DFT results

Calculations on NiAl<sub>2</sub>S<sub>4</sub> (P4<sub>1</sub>22, no. 91) with r2SCAN meta-GGA yield a K/μ of 1.86, a longitudinal elastic wave velocity (v<sub>l</sub>) of 7.27 km s⁻¹, a transverse sound velocity of 4.06 km s⁻¹, a v<sub>m</sub> of 4.52 km s⁻¹, a characteristic Debye temperature Θ of 519 K and a minimal lattice thermal conductivity (k<sub>min</sub>) of 1.3 W/m·K. Calculations on Sc<sub>5</sub>Si<sub>2</sub>Bi<sub>2</sub> (Cmce, no. 64) with r2SCAN meta-GGA (remark: metallic, and in good metals electrons carry most of the heat) yield a K/μ of 1.63, a longitudinal elastic wave velocity (v<sub>l</sub>) of 4.80 km s⁻¹, a transverse sound velocity of 2.79 km s⁻¹, a v<sub>m</sub> of 3.09 km s⁻¹, a characteristic Debye temperature Θ of 327 K and a minimal lattice thermal conductivity (k<sub>min</sub>) of 0.73 W/m·K. Calculations on ordered Cd<sub>0.5</sub>Zn<sub>0.5</sub>Te (P3m1, no. 156) with r2SCAN+rVV10 yield a K/μ of 2.62, a longitudinal elastic wave velocity (v<sub>l</sub>) of 3.47 km s⁻¹, a transverse sound velocity of 1.74 km s⁻¹, a v<sub>m</sub> of 1.96 km s⁻¹, a characteristic Debye temperature Θ of 185 K and a minimal lattice thermal conductivity (k<sub>min</sub>) of 0.39 W/m·K. Calculations on LaScPt<sub>2</sub>Si<sub>2</sub> (P-3m1, no. 164) with r2SCAN meta-GGA (remark: metallic, and in good metals electrons carry most of the heat) yield a K/μ of 2.08, a longitudinal elastic wave velocity (v<sub>l</sub>) of 4.87 km s⁻¹, a transverse sound velocity of 2.64 km s⁻¹, a v<sub>m</sub> of 2.94 km s⁻¹, a characteristic Debye temperature Θ of 327 K and a minimal lattice thermal conductivity (k<sub>min</sub>) of 0.79 W/m·K. With r2SCAN meta-GGA, we obtain for HfZrPd<sub>2</sub>Cu<sub>2</sub>In<sub>2</sub> (P-4m2, no. 115) (remark: metallic, and in good metals electrons carry most of the heat) a K/μ of 3.33, a longitudinal elastic wave velocity (v<sub>l</sub>) of 4.43 km s⁻¹, a transverse sound velocity of 2.05 km s⁻¹, a v<sub>m</sub> of 2.31 km s⁻¹, a characteristic Debye temperature Θ of 268 K and a minimal lattice thermal conductivity (k<sub>min</sub>) of 0.72 W/m·K. With r2SCAN meta-GGA, we obtain for CaLaPd4Ge2 (P-6m2) (remark: metallic, and in good metals electrons carry most of the heat) a K/μ of 2.61, a longitudinal elastic wave velocity (v<sub>l</sub>) of 3.93 km s⁻¹, a transverse sound velocity of 1.98 km s⁻¹, a v<sub>m</sub> of 2.22 km s⁻¹, a characteristic Debye temperature Θ of 243 K and a minimal lattice thermal conductivity (k<sub>min</sub>) of 0.59 W/m·K. Calculations on Ti<sub>2</sub>Rh<sub>5</sub>Sn (Pbam, no. 55) with r2SCAN meta-GGA (remark: metallic, and in good metals electrons carry most of the heat) yield a K/μ of 2.01, a longitudinal elastic wave velocity (v<sub>l</sub>) of 5.91 km s⁻¹, a transverse sound velocity of 3.23 km s⁻¹, a v<sub>m</sub> of 3.61 km s⁻¹, a characteristic Debye temperature Θ of 438 K and a minimal lattice thermal conductivity (k<sub>min</sub>) of 1.1 W/m·K. Calculations on Ag6Mo2O7ClF3 (P3m1) with r2SCAN meta-GGA yield a K/μ of 8.03, a longitudinal elastic wave velocity (v<sub>l</sub>) of 3.65 km s⁻¹, a transverse sound velocity of 1.19 km s⁻¹, a v<sub>m</sub> of 1.36 km s⁻¹, a characteristic Debye temperature Θ of 164 K and a minimal lattice thermal conductivity (k<sub>min</sub>) of 0.55 W/m·K. With r2SCAN+rVV10, we obtain for ilmenite-type TlSbO3 (R-3) a K/μ of 1.67, a longitudinal elastic wave velocity (v<sub>l</sub>) of 3.29 km s⁻¹, a transverse sound velocity of 1.90 km s⁻¹, a v<sub>m</sub> of 2.11 km s⁻¹, a characteristic Debye temperature Θ of 243 K and a minimal lattice thermal conductivity (k<sub>min</sub>) of 0.59 W/m·K. Calculations on VMn4Co10Si5 (R-3m) with r2SCAN meta-GGA (remark: metallic, and in good metals electrons carry most of the heat) yield a K/μ of 1.85, a longitudinal elastic wave velocity (v<sub>l</sub>) of 7.29 km s⁻¹, a transverse sound velocity of 4.09 km s⁻¹, a v<sub>m</sub> of 4.55 km s⁻¹, a characteristic Debye temperature Θ of 610 K and a minimal lattice thermal conductivity (k<sub>min</sub>) of 1.7 W/m·K. With r2SCAN meta-GGA, we obtain for MgFe3Rh4 (R-3m) (remark: metallic, and in good metals electrons carry most of the heat) a K/μ of 1.86, a longitudinal elastic wave velocity (v<sub>l</sub>) of 5.98 km s⁻¹, a transverse sound velocity of 3.35 km s⁻¹, a v<sub>m</sub> of 3.72 km s⁻¹, a characteristic Debye temperature Θ of 464 K and a minimal lattice thermal conductivity (k<sub>min</sub>) of 1.2 W/m·K. Calculations on Nb11W (Immm) with r2SCAN meta-GGA (remark: metallic, and in good metals electrons carry most of the heat) yield a K/μ of 6.73, a longitudinal elastic wave velocity (v<sub>l</sub>) of 4.84 km s⁻¹, a transverse sound velocity of 1.70 km s⁻¹, a v<sub>m</sub> of 1.94 km s⁻¹, a characteristic Debye temperature Θ of 221 K and a minimal lattice thermal conductivity (k<sub>min</sub>) of 0.67 W/m·K.